r2SCAN gives Ca₄Pd₇Au₆ intermetallic (Im3̄m, #229) a CIE 1976 lightness of 74, an a* coordinate in CIELAB color space of 2, a colour coordinate b* of -3 and a CIE 1976 a,b chroma of 3. r2SCAN gives lanthanum copper gallium silicide (LaCu₂GaSi) (I4mm, #107) a CIE 1976 lightness of 74, an a* coordinate in CIELAB color space of 2, a colour coordinate b* of 2 and a CIE 1976 a,b chroma of 3. r2SCAN gives Ba₃CuGa₄ intermetallic (Pmmn, #59) a CIE 1976 lightness of 76, an a* coordinate in CIELAB color space of 0.00, a colour coordinate b* of 2 and a CIE 1976 a,b chroma of 2. r2SCAN predicts that SrAu2Ga3 (C2/m) has a CIE 1976 lightness of 84, an a* coordinate in CIELAB color space of 0.00, a colour coordinate b* of 5 and a CIE 1976 a,b chroma of 5. r2SCAN predicts that Ca₃Ag₄In₄ intermetallic (Immm, #71) has a CIE 1976 lightness of 82, an a* coordinate in CIELAB color space of 0.00, a colour coordinate b* of 0.00 and a CIE 1976 a,b chroma of 0.00. r2SCAN gives Hf₂AgAu intermetallic (Pmma, #51) a CIE 1976 lightness of 76, an a* coordinate in CIELAB color space of 1, a colour coordinate b* of -7 and a CIE 1976 a,b chroma of 7. r2SCAN+rVV10 gives Co3IrSe8 (C2/m) a CIE 1976 lightness of 74, an a* coordinate in CIELAB color space of 0.00, a colour coordinate b* of 1 and a CIE 1976 a,b chroma of 1. r2SCAN predicts that PtCu₄Au intermetallic (Immm, #71) has a CIE 1976 lightness of 84, an a* coordinate in CIELAB color space of -1, a colour coordinate b* of 3 and a CIE 1976 a,b chroma of 3. r2SCAN gives BaSr₂Zn₃ intermetallic (P4/mmm, #123) a CIE 1976 lightness of 82, an a* coordinate in CIELAB color space of 1, a colour coordinate b* of -2 and a CIE 1976 a,b chroma of 2. r2SCAN predicts that yttrium copper silicide (Y₂CuSi) (Amm2, #38) has a CIE 1976 lightness of 74, an a* coordinate in CIELAB color space of -2, a colour coordinate b* of 10 and a CIE 1976 a,b chroma of 10. r2SCAN predicts that PdAuGe2 (P21/m) has a CIE 1976 lightness of 85, an a* coordinate in CIELAB color space of 0.00, a colour coordinate b* of 3 and a CIE 1976 a,b chroma of 3. r2SCAN predicts that PtInGa intermetallic (P6̄2m, #189) has a CIE 1976 lightness of 88, an a* coordinate in CIELAB color space of -2, a colour coordinate b* of 15 and a CIE 1976 a,b chroma of 16. r2SCAN predicts that magnesium platinum germanide (Mg₂PtGe₂) (C2/m, #12) has a CIE 1976 lightness of 76, an a* coordinate in CIELAB color space of 1, a colour coordinate b* of -2 and a CIE 1976 a,b chroma of 2. r2SCAN predicts that Sr₂YPd₄Ga₃ intermetallic (P4̄m2, #115) has a CIE 1976 lightness of 80, an a* coordinate in CIELAB color space of -3, a colour coordinate b* of 8 and a CIE 1976 a,b chroma of 9. r2SCAN gives thorium magnesium germanide (ThMgGe₂) (I4/mmm, #139) a CIE 1976 lightness of 77, an a* coordinate in CIELAB color space of 1, a colour coordinate b* of -6 and a CIE 1976 a,b chroma of 6. r2SCAN gives titanium silicide (Ti₂Si) (P6₃/mmc, #194) a CIE 1976 lightness of 78, an a* coordinate in CIELAB color space of -2, a colour coordinate b* of 2 and a CIE 1976 a,b chroma of 3.